DFT-r2SCAN predicts that Co4PdPt3 (space group I4/mmm) has a wavenumber of the lowest-lying optical phonon at the Brillouin zone centre (negative if imaginary) of 21.08 1/cm.